Calculated properties

When wurtz-stannite Cu₂MgSiS₄ is calculated with DFT (r2SCAN), the α_a (300 K) is 8.9 10⁻⁶/K, the axial thermal expansivity (1/b)(db/dT) at 300 K is 12.7 10⁻⁶/K and the α_c(300 K) is 7.1 10⁻⁶/K.
We ran DFT (r2SCAN) on As2 Fe1 [Pnnm, No. 58] and found that its α_a (300 K) is 7.9 10⁻⁶/K, its axial thermal expansivity (1/b)(db/dT) at 300 K is 8.2 10⁻⁶/K and its α_c(300 K) is 7.3 10⁻⁶/K.
We ran DFT (r2SCAN) on Co1 Nb3 S6 [P6₃22, No. 182] and found that its α_a (300 K) is 7.1 10⁻⁶/K, its axial thermal expansivity (1/b)(db/dT) at 300 K is 7.1 10⁻⁶/K and its α_c(300 K) is 13.7 10⁻⁶/K.
We ran DFT (r2SCAN) on B4 W1 Y1 [Pbam, No. 55] and found that its α_a (300 K) is 5.3 10⁻⁶/K, its axial thermal expansivity (1/b)(db/dT) at 300 K is 5.4 10⁻⁶/K and its α_c(300 K) is 4.7 10⁻⁶/K.
We ran DFT (r2SCAN) on Ba1 Sn2 Zn2 [P4/nmm, No. 129] and found that its α_a (300 K) is 21.0 10⁻⁶/K, its axial thermal expansivity (1/b)(db/dT) at 300 K is 21.0 10⁻⁶/K and its α_c(300 K) is 11.7 10⁻⁶/K.
When FeB-type TiSi [Pnma, No. 62] is calculated with DFT (r2SCAN), the α_a (300 K) is 9.4 10⁻⁶/K, the axial thermal expansivity (1/b)(db/dT) at 300 K is 7.6 10⁻⁶/K and the α_c(300 K) is 6.7 10⁻⁶/K. When TiSi (Pnma) is measured, the linear thermal expansion coefficient is 8.82 10⁻⁶/K (orthorhombic) and the linear thermal expansion coefficient is 8.8 10⁻⁶/K (293 to 643 K).
When SrV4O9 [P4/n] is calculated with r2SCAN+U, the α_a (300 K) is 2.3 10⁻⁶/K, the axial thermal expansivity (1/b)(db/dT) at 300 K is 2.3 10⁻⁶/K and the α_c(300 K) is 34.0 10⁻⁶/K.
When rhombohedral Al₄C₃ is calculated with DFT (r2SCAN), the α_a (300 K) is 5.3 10⁻⁶/K, the axial thermal expansivity (1/b)(db/dT) at 300 K is 5.3 10⁻⁶/K and the α_c(300 K) is 6.7 10⁻⁶/K.
We ran r2SCAN+rVV10 on Zn2TeSe [P-4m2] and found that its α_a (300 K) is 8.5 10⁻⁶/K, its axial thermal expansivity (1/b)(db/dT) at 300 K is 8.5 10⁻⁶/K and its α_c(300 K) is 7.2 10⁻⁶/K.
When Ce2RhIn8 [P4/mmm] is calculated with DFT (r2SCAN), the α_a (300 K) is 13.8 10⁻⁶/K, the axial thermal expansivity (1/b)(db/dT) at 300 K is 13.8 10⁻⁶/K and the α_c(300 K) is 14.5 10⁻⁶/K.
When ordered Ba₀.₂₅Sr₀.₇₅O [Cmmm, No. 65] is calculated with DFT (r2SCAN), the α_a (300 K) is 12.0 10⁻⁶/K, the axial thermal expansivity (1/b)(db/dT) at 300 K is 14.1 10⁻⁶/K and the α_c(300 K) is 14.2 10⁻⁶/K.